Simulation summary

(001)-oriented RuV₃ surface (Cmcm, #63), film 10.4 angstroms in thickness | HSE03 | near-Fermi-level density of states (DOS, window half-width ≈ 0.2 eV) 0.740 states/eV per atom
(001)-oriented TaGe surface (P2₁3, #198), film 12.7 angstroms in thickness | r²SCAN | near-Fermi-level density of states (DOS, window half-width ≈ 0.2 eV) 0.385 states/eV per atom
Pu2O3 (P-3m1), +1.2% uniaxial strain along [11-20] | SOGGA11 (remark: doubtful) | near-Fermi-level density of states (DOS, window half-width ≈ 0.2 eV) 1.826 states/eV per atom | spin polarization around the Fermi energy 100 %
Co₂BaSi (P6₃/mmc, #194), -3.6% biaxial strain parallel to (0001) | HSE06 | near-Fermi-level density of states (DOS, window half-width ≈ 0.2 eV) 0.299 states/eV per atom | spin polarization around the Fermi energy -8.08 % | highest spin moment of any atom 1.750 Bohr magnetons
Y₅As₄Te (Immm, #71) | r²SCAN | near-Fermi-level density of states (DOS, window half-width ≈ 0.2 eV) 0.185 states/eV per atom
Pb6S5 (C2/m), (110) surface, 11.8 Å film | HSE03 | near-Fermi-level density of states (DOS, window half-width ≈ 0.2 eV) 0.219 states/eV per atom
Nb₂TaTiN₄ (P4mm, #99) | HSE06 | near-Fermi-level density of states (DOS, window half-width ≈ 0.2 eV) 0.366 states/eV per atom
PtSn (Pm-3m) | MS0 | near-Fermi-level density of states (DOS, window half-width ≈ 0.2 eV) 0.457 states/eV per atom | average electron speed at the Fermi level 7.857 10⁵ m/s | energy per atom referenced to the P63/mmc structure 469.9 meV atom⁻¹
PtCo₂ (Cmcm, #63), -3.6% uniaxial deformation along [100], cell otherwise fixed | HSE06 | near-Fermi-level density of states (DOS, window half-width ≈ 0.2 eV) 0.310 states/eV per atom | spin polarization around the Fermi energy -23.78 % | highest spin moment of any atom 2.198 Bohr magnetons
full-Heusler SnRu₂Hf | SOGGA11 | near-Fermi-level density of states (DOS, window half-width ≈ 0.2 eV) 0.126 states/eV per atom
GaAlPdRu (Pmmm, #47), in the unit cell of RuPdZnGa | HSE06 | near-Fermi-level density of states (DOS, window half-width ≈ 0.2 eV) 0.156 states/eV per atom | average electron speed at the Fermi level 8.747 10⁵ m/s
Ga₃RhZr₃Ge₂ (P6̄2m, #189) | LDA | near-Fermi-level density of states (DOS, window half-width ≈ 0.2 eV) 0.763 states/eV per atom